Q: What does r²SCAN with independent particles and HSE06's gap, at 589 nm give for the titanium tungsten oxide Ti5WO13 (#5) (gap: HSE06, wavelength: 589, thickness: 500)?
A: The index of refraction at λ = 589 nm (if hν is below the direct bandgap) is 2.54 and the birefringence Δn at 589 nm for a photon energy below the direct gap is 0.111.